DFT results

Formula	Space group	Functional	Result
PdCrSe3	P-31m	HSE06+D3	ρ_calc 7.06 g/cc
Co2ZnGe	P-6m2	r²SCAN	ρ_calc 8.60 g/cc; decomposition energy ΔEd (compound minus competing phases) 202 meV/atom; E_coh per atom 3.58 eV/atom; electronic density of states at the Fermi level N(EF) 0.49 per eV per atom